Computed values

Crystal & Symmetry & Case & Functional & Remark & Result \\
\hline
NdNOF$_4$ & P2$_1$/m, monoclinic & - & r2SCANh & - & calculated density 4.40 g/cm^3; energy relative to the most stable decomposition products 29 meV per atom \\
InB$_3$P$_3$Sb & P3m1, trigonal & - & PBEsol & - & C$_{33}$ 280.2 GPa; C$_{44}$ 58.85 GPa; Voigt-Reuss-Hill Poisson ratio ν$_{VRH}$ 0.263; Vickers hardness (empirical model) 9.283 GPa; speed of sound (longitudinal, polycrystalline) 6.364 km s⁻¹; aggregate shear-wave velocity V$_S$ 3.611 km s⁻¹ \\
Al5As3Se3 & Pmm2 & at 600 K & r²SCAN & - & median phonon group velocity (heat-carrying modes, κ$_{max}$ direction) 2.0 km s⁻¹; κ-weighted median phonon lifetime for transport along the most conductive direction 14 ps \\
Rh$_2$FeTi$_3$ & Cmmm, orthorhombic & - & r²SCAN & - & ρλ figure of merit along the worst transport axis 13.4 ×10⁻¹⁶ Ω m²; spin polarization of the current 34 % \\
Zn$_5$Tm & P6$_3$/mmc, hexagonal & - & r²SCAN & metallic, and in good metals electrons carry most of the heat & B/G 1.77; longitudinal speed of sound 4.37 km s⁻¹; shear wave velocity 2.48 km s⁻¹; average sound velocity 2.75 km s⁻¹; θ$_D$ 324 K; amorphous limit of the lattice thermal conductivity 0.81 W m⁻¹ K⁻¹ \\
ZnCl$_2$ & - & isolated sheet, +0.75% biaxial strain in its plane & HSEsol & - & conduction band minimum below the vacuum level 2.66 eV \\
IrFe$_7$ & P4/mmm, tetragonal & - & r²SCAN & - & unit cell dimension a 4.109 Å; unit-cell edge length c 5.782 Å \\
Cr$_2$GeTe$_3$ & P-31m, trigonal & - & r2SCAN+rVV10 & - & computed VBM–CBM gap 0.00 eV \\
δ-Ni$_2$Al$_3$ & - & point defect $\mathrm{Mo_{Al}}$ (6-fold site), 1 in 18 & HSE06 & doubtful & substitution energy E$_{sub}$ 3.37 eV \\
GaAuS$_2$ & Cc, monoclinic & - & r²SCAN & - & enthalpy of formation -0.52 eV per atom \\
MgSiP2 & Pna21 & Mg on Si's site & HSE06 & further charges may be stable & (1-/2-) CTL above the VBM 0.86 eV; (1-/2-) CTL below the CBM 1.69 eV \\
hexagonal niobium nitride (10-10) on zinc selenide (110) & - & - & r2SCAN+rVV10 & - & minimum interfacial distance 2.09 Å; interface dipole -0.19 eV \\